Conduction electrons in half-Heusler TiPdSn was studied in r2SCAN with spin–orbit coupling (remark: The undoped crystal's own electrons and holes change the coefficient by 10 μV/K or more up to 10¹⁹ per cm³ at 600 K and up to 10²⁰ at 900 K, and the second set's often at heavier doping and lower temperature too. Those values hang on the gap, and on giving electrons and holes the same relaxation time. HSE06 gives these bands a gap of 0.71 eV), where its thermopower at 300 K for a doping level of 1e+18 cm⁻³ equals -599 μV K⁻¹, its thermopower at 300 K for a doping level of 1e+19 cm⁻³ equals -402 μV K⁻¹, its thermopower at 300 K for a doping level of 1e+20 cm⁻³ equals -210 μV K⁻¹ and its thermopower at 300 K for a doping level of 1e+21 cm⁻³ equals -68 μV K⁻¹.